Computed values

Q: What does DFT-r2SCAN give for tetragonal Ba$_2$Nb$_5$O$_9$ (P4/mmm) (at 300 K) (remark: metallic, and in good metals electrons carry most of the heat; the lattice part leaves out scattering by electrons, so may be too high)?
A: The κ$_e$ (Wiedemann–Franz, 300 K) is 31 W/m·K, the lattice thermal conductivity along the a axis is 11 W/m·K, the b-direction phonon thermal conductivity k$_{ph}$ is 11 W/m·K and the lattice thermal conductivity along [001] is 6.0 W/m·K.